Formula, Space group, System, Method, Remark, Result
NiSi2(110) grown on rhombohedral LaAlO3(10-14), -, -, r2SCAN+rVV10, this method failed a lab check: work of separation, interfacial work of separation 1.57 J/m²
tetragonal ThTe4(111) slab, "I422, No. 97", -, r2SCAN+rVV10, -, surface energy γ 0.41 J/m²
SnGe6Si, P3m1, -, GFN1-xTB (tight binding), without LO-TO splitting, highest optical phonon frequency at Γ 310 cm-1
orthorhombic CsTlNiF6, "Imma, No. 74", -, r2SCAN+U, -, E_hull 5 meV per atom; crystal density 5.34 g/cm^3; DFT+SOC formation energy -2.365 eV atom⁻¹
triclinic Ag2AsPSe4, "P1, No. 1", -, r²SCAN, signs depend on the cell's orientation, NLO coefficient d23 13.1 pm/V; NLO coefficient d32 -11.2 pm/V; NLO coefficient d16 3.20 pm/V; NLO coefficient d12 -1.97 pm/V
tetragonal IrPd2Al2Pb, "P4/nmm, No. 129", -, r²SCAN, -, shear modulus G 37 GPa; E-modulus 96 GPa
AlSiP, P3m1, "In substituting for Al (next to 3 P and 1 Si), 1 in 18", r²SCAN, -, lattice constant a 3.872 angstrom; unit cell dimension c 9.560 angstrom; mean distance between the dopant and its 4 nearest neighbours 2.530 angstrom; ΔV_atom/V_atom 0.767 %
monoclinic Cs2RhCl4F2, "C2/m, No. 12", -, r2SCAN+rVV10, -, saturation magnetisation μ_0M_s 0.048 T